Calculated properties

crystal & symmetry & method & result \\
\hline
cubic perovskite barium metaplumbate & - & r²SCAN & unit cell volume 80.07 Å³; number of formula units Z 1 \\
orthorhombic VCr₃Rh₂₀ & #42 & HSE06 & unit cell volume (96 atoms) 1260 Å³ \\
CoHfTe2 & Cmce & r2SCAN+rVV10 & cell volume V 769.9 Å³; number of atoms in the cell 32 \\
rhombohedral Mg₂ZrTiO₆ & #146 & PBEsol & unit cell volume (hexagonal axes) 647.2 Å³; number of formula units Z 6 \\
orthorhombic Li₆YSb₃ & #71 & r²SCAN & conventional cell volume (Z = 2) 422.2 Å³; volume per atom 21.11 Å³ \\
Pb3SiGe4 & Amm2 & optB88-vdW & unit cell volume 494.2 Å³; number of formula units Z 2; volume per atom 30.89 Å³ \\
osbornite (titanium nitride) & - & PBEsol & unit cell volume 74.34 Å³; number of formula units Z 4 \\
tetragonal V₂NiCu & #123 & HSE06 & conventional cell volume (Z = 1) 47.70 Å³ \\
cubic ordered GaSb₀.₂₅As₀.₇₅ & #215 & PBEsol & cell volume 192.9 Å³; number of atoms in the cell 8 \\
hexagonal NbNiCuAl & #187 & SevenNet-l3i5 (machine-learned potential) & cell volume V 113.5 Å³; number of formula units Z 2 \\
Nb5Ni2 & I4/mmm & r2SCAN+rVV10 & unit cell volume 221.0 Å³; number of atoms in the cell 14; volume per atom 15.79 Å³ \\
hexagonal Mg₃ZnTe₄ & #186 & PBE & unit cell volume 531.9 Å³; number of formula units Z 2 \\
trigonal W₂TiMoS₈ & #156 & rVV10 & conventional cell volume (Z = 1) 225.7 Å³; volume per atom 18.81 Å³ \\
tetragonal ScMn₂Si₂ & #139 & MACE-MPA-0 (machine-learned potential) & unit cell volume (10 atoms) 145.9 Å³ \\
trigonal Hg₂Cd₄SeTe₅ & #156 & HSE06 & unit cell volume 411.2 Å³; number of formula units Z 1 \\
BeNi & Pm-3m & MACE-MPA-0 (machine-learned potential) & unit cell volume 17.95 Å³; number of atoms in the cell 2 \\
wurtzite GaAs & P63mc & PBEsol & unit-cell volume (Z = 2) 90.56 Å³; volume per atom 22.64 Å³ \\
triclinic CuTi₁₆Sn₃O₄₀ & #1 & r²SCAN & cell volume V 640.8 Å³; number of atoms in the cell 60; volume per atom 10.68 Å³ \\
tetragonal Ca₂NiCd₃Ga₄ & #115 & MACE-MPA-0 (machine-learned potential) & unit cell volume (Z = 1) 219.5 Å³ \\
TaNb5Si4 & P4/m & optB88-vdW & unit cell volume (10 atoms) 160.2 Å³ \\
HfSc3N4 & Pm-3m & PBEsol & volume of the unit cell (Z = 1) 89.14 Å³; volume per atom 11.14 Å³ \\
monoclinic V₃O₅F₃ & #9 & r2SCAN+U & unit-cell volume 492.4 Å³; number of atoms in the cell 44 \\
R8 silicon & #148 & SCC-DFTB (tight binding) & unit cell volume (hexagonal axes, 24 atoms) 435.9 Å³ \\
tetragonal CsCaHF₂ & #123 & r2SCAN+rVV10 & unit cell volume 91.50 Å³; number of formula units Z 1; volume per atom 18.30 Å³ \\
monoclinic Sr₂Al₂Sn₃ & #12 & PBEsol & conventional cell volume 376.0 Å³; number of atoms in the cell 14 \\
Th(PO4)I & P21/c & r2SCAN+rVV10 & unit cell volume 544.6 Å³; number of atoms in the cell 28 \\
orthorhombic Y₂Mg₃Ag₅ & #38 & PBEsol & unit-cell volume 431.4 Å³; number of formula units Z 2 \\
L10 NbIr & - & r²SCAN & volume of the conventional unit cell 31.72 Å³; number of atoms in the cell 2; volume per atom 15.86 Å³ \\
monoclinic SnSi₄Ge₅ & #8 & PBEsol & volume of the unit cell 451.4 Å³; number of formula units Z 2 \\
tetragonal LuTiSi & #129 & r²SCAN & cell volume V 117.2 Å³; number of atoms in the cell 6 \\
HP-potassium triborate & #15 & r²SCAN & unit cell volume 743.8 Å³; number of formula units Z 8; volume per atom 10.33 Å³ \\
HfSiO4 & P-3m1 & PBEsol & volume of the conventional unit cell 267.8 Å³; number of atoms in the cell 12 \\